compound & space group & method & result \\
\hline
cubic ReO$_{3}$ & Pm-3m & rev-vdW-DF2 & cell volume V (4 atoms) 54.22 Å³ \\
FeIn4 & Im-3m & DFT-PBEsol & volume of the unit cell 225.2 Å³; number of formula units Z 2 \\
orthorhombic NaAgS & Cmme & SevenNet-0 (machine-learned potential) & unit cell volume 297.8 Å³; number of atoms in the cell 12; volume per atom 24.82 Å³ \\
orthorhombic MgHg$_{3}$S$_{2}$Te$_{2}$ & Amm2 & PET-OMAD-S (machine-learned potential) & cell volume V 467.1 Å³; number of atoms in the cell 16 \\